{"formula": "NiPtZr2", "sg": "Pmc21, no. 26", "xc": "PBEsol", "density of states within about 0.2 eV of the Fermi energy [states/eV per atom]": 0.805}
{"formula": "AgNiSe3", "sg": "C2/m, no. 12", "case": "(010) surface, film 17.3 angstroms in thickness", "xc": "BEEF-vdW", "density of states within about 0.2 eV of the Fermi energy [states/eV per atom]": 0.609}
{"formula": "Mg2TiGa", "sg": "P4/mmm", "xc": "vdW-DF3-opt2", "density of states within about 0.2 eV of the Fermi energy [states/eV per atom]": 0.594, "average electron speed at the Fermi level [10⁵ m/s]": 3.518}
{"formula": "Ti2RuAl", "sg": "Immm", "xc": "MS2", "density of states within about 0.2 eV of the Fermi energy [states/eV per atom]": 0.886, "average electron speed at the Fermi level [10⁵ m/s]": 2.872}
{"formula": "CaMg6La", "sg": "P-6m2", "xc": "HSE06", "density of states within about 0.2 eV of the Fermi energy [states/eV per atom]": 0.719}
{"formula": "MoNiRu", "case": "slab model of the (010) surface, film thickness ~8 Å, plane indexed on the ordered lattice, Ir replacing the outermost Ni atoms", "xc": "PBEsol", "density of states within about 0.2 eV of the Fermi energy [states/eV per atom]": 1.086}
{"formula": "In5Ta4Zn", "sg": "P4/mmm, no. 123", "xc": "r2SCAN+SOC", "density of states within about 0.2 eV of the Fermi energy [states/eV per atom]": 0.515}
{"formula": "Al4Mo2Sc", "sg": "I4/mmm, no. 139", "case": "(101) surface, film 4.1 angstroms in thickness", "xc": "SG4", "density of states within about 0.2 eV of the Fermi energy [states/eV per atom]": 0.797}
{"formula": "AgCo2Ti", "sg": "P4/mmm, no. 123", "xc": "LAK", "remark": "doubtful", "density of states within about 0.2 eV of the Fermi energy [states/eV per atom]": 0.526, "average electron speed at the Fermi level [10⁵ m/s]": 3.356, "near-EF spin polarization [%]": -0.58, "largest single-site spin moment (m_max) [μB]": 1.536}
{"formula": "MnCo2AuN", "sg": "P4/mmm", "xc": "r2SCAN+rVV10", "density of states within about 0.2 eV of the Fermi energy [states/eV per atom]": 0.482, "near-EF spin polarization [%]": -55.18, "largest single-site spin moment (m_max) [μB]": 3.350}
{"formula": "TiCo", "sg": "Pnma", "xc": "LDA (VWN)", "density of states within about 0.2 eV of the Fermi energy [states/eV per atom]": 0.864}
{"formula": "PdTe2Zr6", "sg": "P-62m, no. 189", "case": "(10-10) surface, film 20.0 angstroms in thickness", "xc": "HISS", "density of states within about 0.2 eV of the Fermi energy [states/eV per atom]": 0.616}
{"formula": "MoPd8", "sg": "I4/mmm, no. 139", "case": "biaxially strained by -0.75% in the (001) plane", "xc": "HSE06", "remark": "doubtful: the average over energy may be far from the value at the Fermi level itself, and can even change the other way", "density of states within about 0.2 eV of the Fermi energy [states/eV per atom]": 0.451}
{"formula": "Hg4MgS5", "sg": "R-3m, no. 166", "xc": "N12", "remark": "doubtful", "density of states within about 0.2 eV of the Fermi energy [states/eV per atom]": 0.369}
{"formula": "CNb2Sb MAX phase", "sg": "P63/mmc, no. 194", "xc": "PBEsol", "density of states within about 0.2 eV of the Fermi energy [states/eV per atom]": 0.569}
{"formula": "Zr3Ti2TaN6", "sg": "C2/m", "case": "(010) surface, 4.7 Å film", "xc": "HISS", "density of states within about 0.2 eV of the Fermi energy [states/eV per atom]": 0.420}
{"formula": "Nb5Ag2", "sg": "I4/mmm", "case": "-1.2% biaxial strain in the (110) plane", "xc": "r²SCAN", "density of states within about 0.2 eV of the Fermi energy [states/eV per atom]": 0.815, "elastic strain energy [meV per atom]": 4.055, "mean in-plane stress (negative in compression) [GPa]": -2.940}
{"formula": "Ge2Hf3", "sg": "P4/mbm, no. 127", "case": "P = 2.5 GPa", "xc": "MS-PBEl", "density of states within about 0.2 eV of the Fermi energy [states/eV per atom]": 0.689}
{"formula": "Al5Co", "sg": "P-3m1, no. 164", "xc": "HSE06", "density of states within about 0.2 eV of the Fermi energy [states/eV per atom]": 0.355, "near-EF spin polarization [%]": -12.27, "largest single-site spin moment (m_max) [μB]": 1.443}
{"formula": "HfTiWC2", "sg": "R3m", "xc": "LDA", "density of states within about 0.2 eV of the Fermi energy [states/eV per atom]": 0.355}
{"formula": "Sb2TeY3", "sg": "P-3m1, no. 164", "xc": "HSE12", "density of states within about 0.2 eV of the Fermi energy [states/eV per atom]": 0.260}
{"formula": "CrPt3", "sg": "I4/mmm", "case": "on the lattice of CrAu3", "lab value": "unstrained CrPt3 (Pm-3m): ordered moment = 2.22 μB (for Cr, 300 K, ordered alloy)", "xc": "mBEEF", "density of states within about 0.2 eV of the Fermi energy [states/eV per atom]": 1.494, "near-EF spin polarization [%]": 41.03, "largest single-site spin moment (m_max) [μB]": 3.476}
{"formula": "Ga4HfTi2", "sg": "Immm, no. 71", "xc": "PBEsol", "density of states within about 0.2 eV of the Fermi energy [states/eV per atom]": 0.461}
{"formula": "CuTi3", "sg": "Pm-3m, no. 221", "xc": "PBEsol", "density of states within about 0.2 eV of the Fermi energy [states/eV per atom]": 1.678, "average electron speed at the Fermi level [10⁵ m/s]": 1.642}
{"formula": "Sn4C2TeSe", "sg": "P-6m2", "case": "at 6 GPa", "xc": "r²SCAN", "remark": "doubtful", "density of states within about 0.2 eV of the Fermi energy [states/eV per atom]": 0.357}
{"formula": "In4O3", "sg": "I4/mmm, no. 139", "xc": "OFR2", "density of states within about 0.2 eV of the Fermi energy [states/eV per atom]": 0.306}
{"formula": "Cu2SnZr", "sg": "P63/mmc, no. 194", "xc": "r²SCAN", "density of states within about 0.2 eV of the Fermi energy [states/eV per atom]": 0.201}
{"formula": "CoGe6La", "sg": "P4/mmm, no. 123", "xc": "BEEF-vdW", "remark": "doubtful", "density of states within about 0.2 eV of the Fermi energy [states/eV per atom]": 0.667}
{"formula": "AgAuHfZr", "sg": "P4mm, no. 99", "case": "(110) surface, film 12.2 angstroms in thickness", "xc": "HSE06", "density of states within about 0.2 eV of the Fermi energy [states/eV per atom]": 0.474}
{"formula": "C4MoSi2Ta", "sg": "P3m1, no. 156", "case": "P = 2 GPa", "xc": "PBEsol", "density of states within about 0.2 eV of the Fermi energy [states/eV per atom]": 0.394}
{"formula": "Cu3Au-type Ir3V", "xc": "OFR2", "density of states within about 0.2 eV of the Fermi energy [states/eV per atom]": 0.519, "average electron speed at the Fermi level [10⁵ m/s]": 4.945}
{"formula": "AuInSc", "sg": "P63/mmc, no. 194", "xc": "HISS", "density of states within about 0.2 eV of the Fermi energy [states/eV per atom]": 0.381}